Simulation summary

PtTi$_{2}$S$_{6}$ (P$\bar{3}$m1)
functional: vdW-DF3-opt1
conventional cell volume: 167.3 Å³
number of formula units Z: 1
volume per atom: 18.59 Å³

HfZr3S8 (R-3m)
functional: r2SCAN
conventional cell volume (hexagonal axes, 36 atoms): 702.9 Å³

VH$_{2}$P$_{3}$O$_{10}$ (P2$_{1}$/c)
functional: r2SCAN+U
conventional cell volume (64 atoms): 747.5 Å³

Al$_{3}$WB$_{8}$ (R$\bar{3}$m)
functional: r2SCAN
conventional cell volume (hexagonal axes, 72 atoms): 622.1 Å³

GaBP$_{2}$ (P3m1)
functional: PET-MAD-S 1.6 (machine-learned potential)
conventional cell volume: 62.92 Å³
number of formula units Z: 1
volume per atom: 15.73 Å³

Cs2AgTlCl4F2 (I4/mmm)
functional: PBEsol
conventional cell volume (Z = 2): 510.9 Å³
volume per atom: 25.55 Å³

CuCo2Se3 (Pnma)
functional: r2SCAN+rVV10
conventional cell volume: 481.0 Å³
number of formula units Z: 4

TiZrSiGe (Pm)
functional: LDA
conventional cell volume: 128.9 Å³
number of formula units Z: 2
volume per atom: 16.12 Å³

GeSi$_{4}$As (R$\bar{3}$m)
functional: r2SCAN+D4
conventional cell volume (hexagonal axes, 36 atoms): 740.2 Å³
volume per atom: 20.56 Å³

BaPbHf2O6 (I-42m)
functional: SevenNet-0 (machine-learned potential)
conventional cell volume (20 atoms): 290.2 Å³
volume per atom: 14.51 Å³

Pt$_{5}$Zr (Cmmm)
functional: r2SCAN
conventional cell volume (Z = 2): 192.0 Å³

TaZr$_{2}$TiSe$_{8}$ (P2/m)
functional: LDA
conventional cell volume: 264.3 Å³
number of atoms in the cell: 12

NiTaAs (P$\bar{6}$2m)
functional: MACE-MPA-0 (machine-learned potential)
conventional cell volume (9 atoms): 129.2 Å³

rocksalt tantalum carbide (Fm$\bar{3}$m)
functional: LAK
conventional cell volume: 90.73 Å³
number of atoms in the cell: 8
volume per atom: 11.34 Å³

Ga$_{2}$NiSb$_{3}$ (P3m1)
functional: r2SCAN+rVV10
conventional cell volume: 147.6 Å³
number of atoms in the cell: 6

NbVC$_{2}$ (P$\bar{6}$m2)
functional: PET-OMat-S (machine-learned potential)
conventional cell volume (Z = 1): 48.67 Å³

AgInCl4 (P-1, No. 2)
functional: PET-OMat-S+D3(BJ) (machine-learned potential)
conventional cell volume (Z = 1): 150.7 Å³
volume per atom: 25.12 Å³

CsCl-type cobalt monosilicide
functional: PBE
conventional cell volume (2 atoms): 21.53 Å³

PbSnS$_{2}$ (P4/mmm)
functional: PBEsol
conventional cell volume (4 atoms): 98.96 Å³
volume per atom: 24.74 Å³

Ti$_{2}$ZrScSb$_{2}$ (I4mm)
functional: r2SCAN+SOC
conventional cell volume: 248.4 Å³
number of formula units Z: 2
volume per atom: 20.70 Å³

La2NiCu (P21/m)
functional: r2SCAN
conventional cell volume: 192.7 Å³
number of formula units Z: 2
volume per atom: 24.09 Å³

Ag$_{2}$CaSiSe$_{3}$S (P1)
functional: PBEsol
remark: doubtful: it relaxed to a cell whose proportions differ from the given one's by over 8%
conventional cell volume (8 atoms): 181.7 Å³

PSb$_{2}$Te$_{4}$ (R$\bar{3}$m)
functional: rev-vdW-DF2
conventional cell volume (hexagonal axes): 621.1 Å³
number of formula units Z: 3

Cd$_{5}$S$_{4}$Te (R3m)
functional: PBEsol
conventional cell volume (hexagonal axes): 796.4 Å³
number of atoms in the cell: 30